Computed values

According to PBEsol+DMFT, Ga on a lattice site in alpha-Co (space group P63/mmc) (1 in 36) has a largest long-lived d-shell local moment in the paramagnetic state of 0.718 μB and a maximum equal-time d-shell moment of 1.607 μB. According to DFT-r2SCAN, a (011)-oriented triclinic O12PRbS2Sb2 surface (space group P-1) (outermost layer Rb, subsurface O, from the bulk band edges) has a conduction band minimum below the vacuum level of 1.31 eV.